DFT results

SevenNet-l3i5 (machine-learned potential) run on strontium copper tungstate [I4/m, tetragonal] finished: cell volume (20 atoms) = 259.7 Å³
PET-OMat-S (machine-learned potential) run on Ti₂MnIr₂PdGa₂ [P4̄m2, tetragonal] finished: cell volume = 113.9 Å³, number of atoms in the cell = 8
optPBE-vdW run on ZnHg4Se5 [I-4m2] finished: cell volume (20 atoms) = 594.2 Å³
PET-OMat-S (machine-learned potential) run on Ag2HgSnSTe3 [Cm] finished: cell volume = 516.7 Å³, number of atoms in the cell = 16
r2SCAN+U run on PtVO4 [Cmmm] finished: cell volume = 124.2 Å³, number of formula units Z = 2
GFN1-xTB (tight binding) run on SiGe [P1, triclinic] finished: cell volume = 169.0 Å³, number of formula units Z = 4
r2SCAN+D4 run on Li₂TiN₂ [P3̄m1, trigonal] finished: cell volume = 43.20 Å³, number of formula units Z = 1
PBEsol run on lutetium tantalate [I4₁/amd, tetragonal] finished: cell volume = 330.2 Å³, number of formula units Z = 4
r2SCAN run on MgAg₂Zn₆ [C2/m, monoclinic] finished: cell volume (Z = 2) = 280.4 Å³
r2SCAN+rVV10 run on Na2HfSe3 [C2/m] finished: cell volume = 558.2 Å³, number of formula units Z = 4, volume per atom = 23.26 Å³
SevenNet-l3i5 (machine-learned potential) run on La₃YAg₄O₄ [I4mm, tetragonal] finished: cell volume (24 atoms) = 524.4 Å³
PBEsol run on PdTeS [Pca2₁, orthorhombic] finished: cell volume = 256.1 Å³, number of atoms in the cell = 12, volume per atom = 21.35 Å³
r2SCAN run on MgLaPd2Ge2 [P-3m1] finished: cell volume (6 atoms) = 116.8 Å³
BEEF-vdW run on LaPtIn₃ [I4mm, tetragonal] finished: cell volume (10 atoms) = 259.4 Å³
PBEsol run on BeZn₂O₃ [Cmc2₁, orthorhombic] finished: cell volume (24 atoms) = 235.7 Å³
r2SCAN+rVV10 run on Mg2Cd3Se3Te2 [R3m] finished: cell volume (hexagonal axes) = 899.1 Å³, number of atoms in the cell = 30, volume per atom = 29.97 Å³
SevenNet-0 (machine-learned potential) run on Co₅NiCu [I4mm, tetragonal] finished: cell volume (Z = 2) = 155.5 Å³
HSE06 run on RbPN₂ [Fd3̄m, cubic] finished: cell volume (32 atoms) = 415.3 Å³
GFN1-xTB (tight binding) run on InGa₄NAs₄ [R3m, rhombohedral] finished: cell volume (hexagonal axes) = 646.8 Å³, number of formula units Z = 3, volume per atom = 21.56 Å³
r2SCAN run on Ti4GaC3 [P63/mmc] finished: cell volume (16 atoms) = 190.4 Å³
PET-OMat-S (machine-learned potential) run on HfZrAl₆ [I4mm, tetragonal] finished: cell volume = 276.8 Å³, number of formula units Z = 2
r2SCAN run on Mn2NiRh [P4/mmm] finished: cell volume (Z = 1) = 53.04 Å³
PBEsol run on RbKNa₂S₂ [P4mm, tetragonal] finished: cell volume = 157.9 Å³, number of formula units Z = 1, volume per atom = 26.32 Å³
r2SCAN+rVV10 run on Ba2SmUS6 [P21/c] finished: cell volume = 556.6 Å³, number of atoms in the cell = 20